DFT results

## B1 Li1 O2 (#9)
DFT-PBEsol results
unit-cell volume (16 atoms): 153.4 Å³
volume per atom: 9.586 Å³

## Cr1 N1 (#187)
MACE-MPA-0 (machine-learned potential) results
volume of the conventional unit cell: 15.98 Å³
number of atoms in the cell: 2

## Ni3 Si2 Y1 (#191)
DFT-r2SCAN results
unit-cell volume (Z = 1): 82.44 Å³

## Fe2 Hg9 K1 (#191)
DFT-PBE results
conventional cell volume: 308.2 Å³
number of atoms in the cell: 12

## Li3Ir2In3 (R3m)
DFT-r2SCAN results
volume of the conventional unit cell (hexagonal axes): 392.4 Å³
number of formula units Z: 3

## Pb3 S3 Se1 Zn1 (#47)
DFT-PBEsol results
unit cell volume (8 atoms): 192.9 Å³

## S3 W1 (#113)
PBE+D3(BJ) results
unit cell volume (Z = 4): 479.1 Å³

## aragonite CaCO3 (#62)
DFT-r2SCAN results
conventional cell volume (20 atoms): 224.2 Å³